Computed values

Formula, Space group, Method, States at the Fermi level [per eV per atom]
UTeS, Pnma, r²SCAN, 0.14
copper gallium telluride (CuGaTe2), "R3m, #160", r²SCAN+rVV10, 0.14
Al2Y5Sb, "I4/mcm, #140", r²SCAN, 0.90
Pt4TiY2Ge3, "P-4m2, #115", r²SCAN, 0.75
AlFeIr2, "Fm-3m, #225", r²SCAN, 0.50
RhCo4Ti, "F-43m, #216", r²SCAN, 0.70
AlCoY2, "P4/mmm, #123", r²SCAN, 0.38
TaCu6O8, "F222, #22", r²SCAN+U, 0.054
LiY3Tl4, R-3m, r²SCAN, 0.40
Y2ScIr4Ga3, P-4m2, r²SCAN, 0.52
TiZr4Sc2, "R3m, #160", r²SCAN, 1.03
AlNiZr, "Pnma, #62", r²SCAN, 0.66
Ti2ScSr3O9, "P-3m1, #164", r²SCAN, 0.28
Zr2CoN, Cmcm, r²SCAN, 0.41
AuRuLa2, "Amm2, #38", r²SCAN, 0.49
Fe2YSi2B, "P4/mmm, #123", r²SCAN, 0.36
Sn4GaNi3La2, "P-4m2, #115", r²SCAN, 0.42
Pt5GeSb, "P4/mmm, #123", r²SCAN, 0.47
Cu6Ni, "R-3m, #166", r²SCAN, 0.36
Mg4PtAu2, R-3m, r²SCAN, 0.30
AlNb5P2, "I4/mcm, #140", r²SCAN, 0.47
YZn10Al2, Fmmm, r²SCAN, 0.22
Ir5Sc2P2, "P4/mmm, #123", r²SCAN, 0.33
VCrP, Ima2, r²SCAN, 0.56